Calculated properties

At the r2SCAN+U+rVV10 level, VO[BO2F(OH)] (space group P212121) shows a cell volume (32 atoms) of 326.7 Å³.
At the DFT-LDA level, double perovskite LiBa2O6I shows a unit cell volume of 528.1 Å³ and a number of formula units Z of 4.
At the DFT (PBEsol) level, NaLuS2 (sodium lutetium sulfide) (space group R-3m) shows a volume of the conventional unit cell (hexagonal axes) of 253.9 Å³ and a number of formula units Z of 3.
According to N12, RaCa2Sb2 (radium calcium antimonide) (space group P-3m1) has a volume of the conventional unit cell (5 atoms) of 196.6 Å³.
At the DFT (PBEsol) level, the Zn-In-Mg compound Zn2InMg (space group P-1) (remark: doubtful: it relaxed to a cell whose proportions differ from the given one's by over 8%) shows a unit-cell volume (Z = 1) of 74.34 Å³.
According to rigid-ion Morse (force field), delafossite CuAlO2 (space group R-3m) has a volume of the unit cell (hexagonal axes, Z = 3) of 118.1 Å³.
According to DFT (r2SCAN), Ga2Al2Sn (space group I4/mmm) has a unit-cell volume (10 atoms) of 198.7 Å³.
According to DFT (r2SCAN), MgAl2 (space group I41/amd) has a cell volume of 428.2 Å³ and a number of atoms in the cell of 24.
According to DFT (r2SCAN), MgPt4PdSb (space group P4/mmm) has a cell volume of 118.3 Å³, a number of formula units Z of 1 and a volume per atom of 16.90 Å³.
At the LAK level, IrSb3 (space group Im-3) shows a unit-cell volume (32 atoms) of 845.5 Å³.
At the DFT (PBEsol) level, LaCoGeN (space group P4/nmm) shows a unit cell volume (8 atoms) of 124.0 Å³.
According to r2SCAN+rVV10, SrSn2Te3 (strontium tin telluride) (space group P-3m1) has a unit cell volume (6 atoms) of 203.2 Å³ and a volume per atom of 33.86 Å³.